Computed values

1. NiGaVO$_5$ (space group C2/c): r2SCAN+U energy relative to the most stable decomposition products 44 meV per atom
2. GaAlN2 (space group P4/mmm), +2.4% biaxial strain in the (001) plane: HSE06@PBE calculated electronic band gap 2.21 eV